We ran DFT-PBEsol on infinite-layer barium cuprate and found that its cell volume (Z = 1) is 58.84 Å³. We ran MACE-MPA-0 (machine-learned potential) on KPbBr3 [R-3c] and found that its cell volume (hexagonal axes, Z = 6) is 1196 Å³. We ran DFT-PBE on rock-salt ZrN [Fm-3m] and found that its cell volume is 98.12 Å³ and its number of atoms in the cell is 8. We ran LAK on PbB4O7 [Pmn21] and found that its cell volume (24 atoms) is 210.2 Å³. When Pd5Hf [Cmmm, orthorhombic] is calculated with PET-OMat-S (machine-learned potential), the cell volume is 190.7 Å³, the number of atoms in the cell is 12 and the volume per atom is 15.90 Å³. When Cs2Sb2TeSe3 [P1] is calculated with DFT-PBEsol, the cell volume is 328.7 Å³, the number of atoms in the cell is 8 and the volume per atom is 41.09 Å³. We ran r2SCAN+D3(BJ)-ATM on Zr3CdO [Cmcm, orthorhombic] and found that its cell volume is 361.0 Å³ and its number of atoms in the cell is 20. When Mg2LaCa [P4/mmm, tetragonal] is calculated with DFT-r2SCAN, the cell volume is 126.7 Å³ and the number of atoms in the cell is 4. When Ba24Cr7O48Se [Cm, monoclinic] is calculated with DFT-r2SCAN, the cell volume (Z = 2) is 3242 Å³. We ran DFT-r2SCAN on VTaB4 [Immm, orthorhombic] and found that its cell volume is 102.2 Å³ and its number of formula units Z is 2. We ran DFT-PBEsol on PdSi3P2 [P1, triclinic] and found that its cell volume (Z = 2) is 202.6 Å³. When PtTa4 [I4/m, tetragonal] is calculated with DFT-PBEsol, the cell volume (Z = 2) is 170.6 Å³ and the volume per atom is 17.06 Å³.